DFT results

CoTh2Ge2 (C2/m) by r2SCAN → volume of the conventional unit cell (Z = 4) 449.4 Å³
wurtzite CdTe (P63mc) by PBEsol → volume of the conventional unit cell (Z = 2) 136.9 Å³
TaTlP2 (I4/mcm) by r²SCAN+rVV10 → volume of the conventional unit cell (16 atoms) 401.9 Å³
Si3C (P-3m1) by HSE12s → volume of the conventional unit cell 116.5 Å³, number of formula units Z 2
Al3CuCo (P3m1) by r2SCAN → volume of the conventional unit cell 69.32 Å³, number of atoms in the cell 5
Cd2Hg2SeTe3 (R3m) by r2SCAN → volume of the conventional unit cell (hexagonal axes) 812.0 Å³, number of formula units Z 3, volume per atom 33.83 Å³
CuInSbO4 (Imma) by SevenNet-0 (machine-learned potential) → volume of the conventional unit cell 388.2 Å³, number of formula units Z 4, volume per atom 13.86 Å³
TaV (Pm-3m) by PET-OMat-S (machine-learned potential) → volume of the conventional unit cell (2 atoms) 31.86 Å³, volume per atom 15.93 Å³
fcc Sc by PBEsol → volume of the conventional unit cell 94.39 Å³, number of atoms in the cell 4, volume per atom 23.60 Å³
AuCuY2 (Fm-3m) by r2SCAN → volume of the conventional unit cell (16 atoms) 352.0 Å³
W2BaSe6 (C2/m) by HISS+SOC → volume of the conventional unit cell (18 atoms) 510.4 Å³
C6Cl6 (P21/c) by HSE06+D3(BJ) → volume of the conventional unit cell (24 atoms) 460.6 Å³